Calculated properties

We ran r²SCAN on MnNi2Al3 (space group P4/mmm, tetragonal) (remark: the magnetic order is undecided) and found that its net magnetization is 0.49 Bohr magnetons per atom. We ran HISS on a (100)-oriented slab of CaCo2Si2 (approx. thickness 10 Å, Pd instead of the outermost Co) and found that its vacuum work function is 4.03 eV. We ran r²SCAN on CrMn2Ir (space group P4/mmm, tetragonal) and found that its λ_dip (reflectance) is 480 nm and its reflectivity at the dip is 48 %. We ran r²SCAN on ordered Ga1.5Al0.5O3 (space group P-1, triclinic) and found that its VBM shift per unit temperature at 300 K excluding lattice expansion is 0.39 meV/K, its zero-point renormalization of the valence band maximum at fixed lattice parameters is 355 meV and its VBM renormalization at 300 K without thermal expansion is 413 meV. When LaLuSc2O6 (space group Pmc21, orthorhombic) (temperature: 300) is calculated with Boltzmann equation in PET-MAD, on a structure that the potential relaxed and DFT didn't, the maximum directional lattice thermal conductivity κ_lat at T = 300 K (BTE with MLIP force constants) is 2.11 W/m-K, the min. principal κ_L (300 K, BTE, MLIP) is 1.50 W/m-K, the anisotropy factor κ_lat(max)/κ_lat(min) at T = 300 K from the BTE with MLIP force constants is 1.41 and the orientation-averaged phonon thermal conductivity at 300 K excluding phonon-isotope scattering (BTE with MLIP force constants) is 1.77 W/m-K. We ran r²SCAN+D3(BJ)-ATM on Pd7Al (space group Fm-3m, cubic) (in the unit cell of Ag7Al) and found that its density of states within about 0.2 eV of the Fermi energy is 1.467 states/eV per atom. When Hg0.1875Cd0.8125S0.875Se0.125/Hg0.0625Mg0.9375S0.8125Te0.1875 on ZnSe0.5625Te0.4375(001) is calculated with HSE06 + spin-orbit coupling, the E_c(second layer) - E_c(first layer) is 1.223 eV, the E_v(first layer) - E_v(second layer) is 0.060 eV, the calculated band gap E_g of the first layer is 1.598 eV and the calculated band gap E_g of the second layer is 2.880 eV. We ran HSE06 + spin-orbit coupling on holes in BaB2Se6 (space group Cmce, orthorhombic) and found that its thermopower S with 1e+18 carriers/cm³ at 600 K is 578 μV K⁻¹, its thermopower S with 1e+19 carriers/cm³ at 600 K is 381 μV K⁻¹, its thermopower S with 1e+20 carriers/cm³ at 600 K is 202 μV K⁻¹ and its thermopower S with 1e+21 carriers/cm³ at 600 K is 77 μV K⁻¹. We ran r²SCAN with HSE06's shift on amorphous Si68N24O8 at 2.502 g/cm³ (remark: a learned potential made the glass; this method failed a lab check: refractive index) and found that its n(633 nm) is 3.371. When H in an interstitial position in CuP10 (space group P-1, triclinic) is calculated with r²SCAN+rVV10 with HSE06 band edges, the trap level E_t − E_v (+/-) is 1.10 eV and the trap depth E_c − E_t (+/-) is 0.57 eV. We ran r²SCAN+rVV10 on hexagonal Ti(10-10) on top of monoclinic CaGa4O7(100) (remark: this method failed a lab check: work of separation) and found that its separation work is 5.11 J/m². We ran r²SCAN on hafnium monosulfide (HfS) (space group P63/mmc, hexagonal) and found that its elastic constant C11 is 242 GPa, its elastic constant C12 is 127 GPa, its elastic constant C13 is 96.2 GPa, its elastic constant C33 is 305 GPa and its elastic constant C44 is 162 GPa. We ran HSE06 on Sc3RuCo2Sn3 (space group P-62m, hexagonal) (remark: doubtful) and found that its largest local spin magnetic moment μ_spin is 1.570 μ_B. When AuAgCu6In4 (space group P3m1, trigonal) is calculated with PBEsol, the density of states within about 0.4 eV of the Fermi energy is 0.237 states/eV per atom. When Sr2CaAl2As4 (space group C2/m, monoclinic) is calculated with r²SCAN and r²SCAN+rVV10, the ion-clamped dielectric constant is 9.00, the phonon contribution to the static permittivity is 7.79, the refractive index (RI) is 3.00, the birefringence is 0.230, the reflectivity below the band gap is 0.250 and the α_el is 39.0 Å³ per formula unit. We ran r²SCAN+rVV10 shifted to the HSE06 gap on Rb2SiBr6 (space group Fm-3m, cubic) and found that its direct absorption coefficient at 589 nm is 0.00 per μm and its ideal solar cell efficiency η (thickness L = 0.5 μm, direct absorption) is 2.2 %.